Computed values

We ran mBEEF on TbAgTe₂ (#113) (remark: not the ground state) and found that its magnetic moment is 5.98 μB per formula unit.